Crystal  Space group  Method  Remark  Magnetic moment per formula unit [μB]
ZrTiS3  No. 12  r2SCAN meta-GGA  -  0.00
Gd3AuB4  No. 71  PBE+U  another spin order may be lower  22.07
LiTcO4  No. 13  r2SCAN meta-GGA  -  0.00
Lu2ReC2  Pnma  r2SCAN meta-GGA  -  0.00
Sr8CuIn14PSe16S16  No. 6  HSEsol  -  0.00
Pt4S3Br2  I-4m2  HSE06+D3  -  0.00
Cs2RuCl4Br2  No. 139  PBEsol+SOC  other calculations of this phase find no net moment  1.98
CaLa2PtO6  No. 14  r2SCAN+rVV10  -  0.00